[DFT-HSE06] B-tantalum pentoxide, O 1s: core-level binding energy referenced to the VBM = 526.59 eV
[DFT-r2SCAN] tetragonal AgMg₂GaTe₄ (space group I4̄2m), Ag 3d, reference: silver, in space group 225: core-level binding energy referenced to the VBM = 367.46 eV, core-electron binding energy shift (ΔCEBE) = -0.84 eV, initial-state CLS = -1.65 eV, core-hole screening contribution to the binding energy shift = 0.80 eV
[DFT-HSE06] monoclinic HfSe₃ (hafnium triselenide) (space group P2₁/m), Hf 4f7/2: core-level binding energy referenced to the VBM = 15.13 eV
[DFT-r2SCAN] hexagonal Zn₄InGaO₇ (space group P6₃/mmc), Zn 2p, reference: zinc, in space group 194: core-level binding energy referenced to the VBM = 1019.74 eV, core-electron binding energy shift (ΔCEBE) = -2.06 eV, initial-state CLS = -4.18 eV, core-hole screening contribution to the binding energy shift = 2.12 eV
[DFT-HSE06] orthorhombic LaTaO₄ (lanthanum tantalate) (space group Cmc2₁), La 3d5/2: core-level binding energy referenced to the VBM = 827.04 eV
[DFT-r2SCAN] luzonite Ga3AlAs4 (space group P-43m), Al 2p core level, reference: aluminium, in space group 225: core-level binding energy referenced to the VBM = 72.81 eV, core-electron binding energy shift (ΔCEBE) = 0.11 eV, initial-state CLS = -0.46 eV, core-hole screening contribution to the binding energy shift = 0.57 eV
[DFT-HSE06] γ-nickel orthosilicate, Si 2p3/2: core-level binding energy referenced to the VBM = 99.36 eV
[DFT-HSE06] MgSb2O6 (space group P42/mnm), Sb 3d5/2 core level: core-level binding energy referenced to the VBM = 525.29 eV
[DFT-r2SCAN] 2H-tungsten disulfide, W 4f, reference: tungsten, in space group 229: core-level binding energy referenced to the VBM = 32.27 eV, core-electron binding energy shift (ΔCEBE) = 0.87 eV, initial-state CLS = 0.61 eV, core-hole screening contribution to the binding energy shift = 0.27 eV
[DFT-HSE06] rhombohedral aluminum fluoride, F 1s: core-level binding energy referenced to the VBM = 680.22 eV
[DFT-HSE06] tetragonal BaPdF₄ (space group I4/mcm), F 1s: core-level binding energy referenced to the VBM = 681.31 eV
[DFT-HSE06] ZnC4N6 (space group Pnma), Zn 2p3/2 core level: core-level binding energy referenced to the VBM = 1017.00 eV
[DFT-HSE06] BaPdCr2O8 (space group P-3), Cr 2p3/2 core level: core-level binding energy referenced to the VBM = 576.05 eV
[DFT-HSE06] NaBeSb (space group P63/mmc), Na 1s core level: core-level binding energy referenced to the VBM = 1070.05 eV
[DFT-r2SCAN] rhombohedral Sr₇Hf(BO₃)₆ (space group R3̄), Hf 4f, reference: hafnium, in space group 194: core-level binding energy referenced to the VBM = 14.81 eV, core-electron binding energy shift (ΔCEBE) = 0.61 eV, initial-state CLS = -1.70 eV, core-hole screening contribution to the binding energy shift = 2.31 eV
[DFT-HSE06] rhombohedral Sr₆Rh₅O₁₅ (space group R32), O 1s: core-level binding energy referenced to the VBM = 527.42 eV
[DFT-r2SCAN] Ga2Te3 (space group Cc), Ga 2p core level, reference: gallium, in space group 64: core-level binding energy referenced to the VBM = 1117.22 eV, core-electron binding energy shift (ΔCEBE) = 0.82 eV, initial-state CLS = 0.23 eV, core-hole screening contribution to the binding energy shift = 0.60 eV
[DFT-r2SCAN] triclinic Ba₃Si₂B₆O₁₆ (space group P1̄), B 1s, reference: ZrB2, in space group 191: core-level binding energy referenced to the VBM = 189.82 eV, core-electron binding energy shift (ΔCEBE) = 1.92 eV, initial-state CLS = -1.12 eV, core-hole screening contribution to the binding energy shift = 3.04 eV
[DFT-HSE06] chalcopyrite copper gallium sulfide (space group I4̄2d), Ga 2p3/2: core-level binding energy referenced to the VBM = 1114.26 eV
[DFT-HSE06] vanadium dioxide(M2) (space group C2/m), V 2p3/2: core-level binding energy referenced to the VBM = 512.64 eV